LiMnBr4 (space group P21/c) | r²SCAN+U | unit cell volume (12 atoms): 309.2 Å³ | volume per atom: 25.77 Å³
HfZr2NiSi4 (space group Pm) | MACE-MPA-0 (machine-learned potential) | unit cell volume: 130.5 Å³ | number of formula units Z: 1
Ga₃AlN₂Sb₂ (space group Pmm2, No. 25) | HSE | unit cell volume: 147.8 Å³ | number of formula units Z: 1
NaCl-type BaTe | PBE+D3 | unit cell volume: 338.3 Å³ | number of formula units Z: 4
2H-WTe₂ | rev-vdW-DF2 | unit cell volume: 152.8 Å³ | number of formula units Z: 2 | volume per atom: 25.47 Å³
Cs₂AgCl₇ (space group I4/mmm, No. 139) | r²SCAN+rVV10 | unit cell volume: 596.0 Å³ | number of atoms in the cell: 20
YLuO3 (space group R32) | MACE-MPA-0+D3(BJ) (machine-learned potential) | unit cell volume (hexagonal axes, Z = 6): 419.5 Å³ | volume per atom: 13.98 Å³
SnGe₄STe₄ (space group Cm, No. 8) | GGA-PBEsol | unit cell volume: 512.3 Å³ | number of formula units Z: 2
Sr2TmWO6 (space group C2/m) | r²SCAN+U | unit cell volume: 274.6 Å³ | number of atoms in the cell: 20
Li₂YCo₃O₈ (space group R3̄m, No. 166) | r²SCAN | unit cell volume (hexagonal axes): 443.1 Å³ | number of formula units Z: 3 | volume per atom: 10.55 Å³
AlB2-type MgB₂ | HSE06+D3 | unit cell volume (3 atoms): 27.51 Å³
B1 TaC | HSE | unit cell volume: 88.08 Å³ | number of atoms in the cell: 8 | volume per atom: 11.01 Å³
Cd₃Be₃Se₄Te₂ (space group P3m1, No. 156) | r²SCANh | unit cell volume: 294.8 Å³ | number of formula units Z: 1
Nb₂MnFe₃ (space group P6₃/mmc, No. 194) | r²SCAN | unit cell volume: 165.0 Å³ | number of atoms in the cell: 12
NaZn₂GaSe₄ (space group I4̄2m, No. 121) | r²SCAN+rVV10 | unit cell volume (16 atoms): 388.6 Å³
orthorhombic GeS (space group Pnma, No. 62) | r²SCAN+rVV10 | unit cell volume (8 atoms): 168.6 Å³ | volume per atom: 21.08 Å³
tetragonal YC2 (space group I4/mmm) | GGA-PBEsol | unit cell volume (6 atoms): 80.76 Å³ | volume per atom: 13.46 Å³
PdFe (space group R3̄m, No. 166) | PET-OMat-S (machine-learned potential) | unit cell volume (hexagonal axes): 83.28 Å³ | number of atoms in the cell: 6
Ti₂MnIr₂PdSn₂ (space group P4̄m2, No. 115) | GGA-PBEsol | unit cell volume: 121.9 Å³ | number of formula units Z: 1
Cd3HgTe4 (space group P3m1) | Stillinger-Weber (force field) | unit cell volume: 271.3 Å³ | number of formula units Z: 1 | volume per atom: 33.91 Å³
MoRe₄Ni₃ (space group Amm2, No. 38) | r²SCAN | unit cell volume (Z = 2): 211.4 Å³ | volume per atom: 13.21 Å³
Ge₂BiInS₅ (space group P3m1, No. 156) | rVV10 | unit cell volume (Z = 2): 422.6 Å³
MgCdSi2As4 (space group I-4) | GGA-PBEsol | unit cell volume: 376.6 Å³ | number of atoms in the cell: 16
ordered HgS₀.₅Te₀.₅ (space group P3m1, No. 156) | PET-OMat-S (machine-learned potential) | unit cell volume: 127.6 Å³ | number of atoms in the cell: 4
ordered Nb₂BSn₀.₅Ge₀.₅ (space group P6̄m2, No. 187) | r²SCAN | unit cell volume (8 atoms): 125.4 Å³
Cu₂NiS₃ (space group P6̄m2, No. 187) | GGA-PBE | unit cell volume: 199.7 Å³ | number of atoms in the cell: 12
Pt₂ZnSe₃ (space group P3̄m1, No. 164) | LDA | unit cell volume: 224.3 Å³ | number of atoms in the cell: 12
In₉AlGa₂Te₃Se₉ (space group P31m, No. 157) | PET-MAD-S 1.6+D3(BJ) (machine-learned potential) | unit cell volume: 706.0 Å³ | number of atoms in the cell: 24
Pd₂AlS₃ (space group Cm, No. 8) | PET-MAD-S 1.6 (machine-learned potential) | unit cell volume (Z = 4): 457.5 Å³
BaMgOPo (space group P6₃mc, No. 186) | GGA-PBEsol | unit cell volume: 221.8 Å³ | number of formula units Z: 2
YNi₃Rh₂Si₃ (space group Cmcm, No. 63) | r²SCAN | unit cell volume (36 atoms): 515.5 Å³ | volume per atom: 14.32 Å³
Tl₂SrCdCl₆ (space group R3̄, No. 148) | r²SCAN+rVV10 | unit cell volume (hexagonal axes, 30 atoms): 888.0 Å³ | volume per atom: 29.60 Å³